First-principles data

Formula	Symmetry	Method	Result
fcc Ir	Fm$\bar{3}$m	SCAN	conventional cell volume 54.35 Å³; number of atoms in the cell 4; volume per atom 13.59 Å³
Ac2AsBr2	R-3m, rhombohedral	r2SCAN+rVV10	unit cell volume (hexagonal axes) 529.5 Å³; number of atoms in the cell 15
Pt	R$\bar{3}$m	MS-PBEl	unit cell volume (hexagonal axes) 134.7 Å³; number of atoms in the cell 9
CoPd$_2$Al$_3$	P4/mmm	MACE-MPA-0 (machine-learned potential)	volume of the unit cell 80.55 Å³; number of formula units Z 1
GaAlN2	Pmc21	PBE+D3	unit cell volume 88.19 Å³; number of formula units Z 2
L12 YAl$_3$	-	r2SCAN	cell volume (4 atoms) 76.44 Å³
Ni$_3$RhTe$_8$	C2/m	r2SCAN+rVV10	unit cell volume 553.9 Å³; number of formula units Z 2
BaMg$_2$Sb$_2$	P4/nmm	PBEsol	volume of the conventional unit cell 294.9 Å³; number of atoms in the cell 10
cation-ordered rock-salt Li$_3$NbO$_4$	-	r2SCAN	conventional cell volume 592.0 Å³; number of formula units Z 8; volume per atom 9.250 Å³
Sr$_2$CaWO$_6$	C2/m	r2SCAN	cell volume (Z = 2) 277.6 Å³
Mn$_3$CrAl$_4$B$_4$	Cm	HSE06	volume of the unit cell (Z = 2) 261.5 Å³
La$_3$RuAl$_2$O$_9$	P4/mmm	PBE	conventional cell volume 173.9 Å³; number of atoms in the cell 15